Calculated properties

DFT (r2SCAN) run on Zn3Ga2Se6 in R3 finished: nearest neighbours (Zn–Se) = 2.37 Å, nearest neighbours (Ga–Se) = 2.42 Å
DFT (r2SCAN) run on Y2Co in C2/m finished: nearest neighbours (Y–Co) = 2.81 Å
DFT (r2SCAN) run on CuCmOTe in P4/nmm finished: nearest neighbours (Cm–O) = 2.34 Å, nearest neighbours (Cu–Te) = 2.65 Å
r2SCAN+U run on Na3Zn2NiF9 in P-3m1 finished: nearest neighbours (Ni–F) = 1.98 Å, nearest neighbours (Zn–F) = 1.98 Å, nearest neighbours (Na–F) = 2.66 Å
DFT (r2SCAN) run on NbVCrFe in F-43m finished: nearest neighbours (Nb–Cr) = 2.62 Å, nearest neighbours (Nb–Fe) = 2.62 Å, nearest neighbours (V–Cr) = 2.62 Å
DFT (r2SCAN) run on Zr2IrCu in P21/m finished: nearest neighbours (Zr–Ir) = 2.72 Å, nearest neighbours (Ir–Cu) = 2.74 Å
DFT (r2SCAN) run on YMgZn17 in R3m finished: nearest neighbours (Zn–Zn) = 2.52 Å, nearest neighbours (Mg–Zn) = 2.95 Å, nearest neighbours (Y–Zn) = 3.11 Å
DFT (r2SCAN) run on La2Pt4Ga3Sb in P-4m2 finished: nearest neighbours (Pt–Ga) = 2.49 Å, nearest neighbours (Pt–Sb) = 2.63 Å, nearest neighbours (La–Pt) = 3.33 Å
DFT (r2SCAN) run on La4Ag2Au5 in P2/m finished: nearest neighbours (Ag–Ag) = 2.61 Å, nearest neighbours (Ag–Au) = 2.72 Å, nearest neighbours (La–Au) = 3.06 Å
DFT (r2SCAN) run on LiZnP in F-43m finished: nearest neighbours (Li–P) = 2.47 Å, nearest neighbours (Zn–P) = 2.47 Å
r2SCAN+rVV10 run on Zn(N3)2 in P21/c finished: nearest neighbours (N–N) = 1.13 Å, nearest neighbours (Zn–N) = 1.97 Å
DFT (r2SCAN) run on LaPd5P2 in Immm finished: nearest neighbours (Pd–P) = 2.30 Å, nearest neighbours (La–P) = 3.16 Å
DFT (r2SCAN) run on Rb3RuOF5 in I4mm finished: nearest neighbours (Ru–O) = 1.77 Å, nearest neighbours (Ru–F) = 1.99 Å, nearest neighbours (Rb–F) = 2.60 Å
r2SCAN+rVV10 run on YI2 in R3m finished: nearest neighbours (Y–I) = 3.10 Å
DFT (r2SCAN) run on Nb4Mo3Mn in P4/mmm finished: nearest neighbours (Nb–Mn) = 2.76 Å, nearest neighbours (Nb–Mo) = 2.76 Å
r2SCAN+rVV10 run on C4H14MgN2O10P2 in P21 finished: nearest neighbours (H–O) = 0.99 Å, nearest neighbours (N–H) = 1.02 Å, nearest neighbours (H–C) = 1.09 Å, nearest neighbours (C–O) = 1.25 Å, nearest neighbours (H–P) = 1.40 Å, nearest neighbours (P–O) = 1.49 Å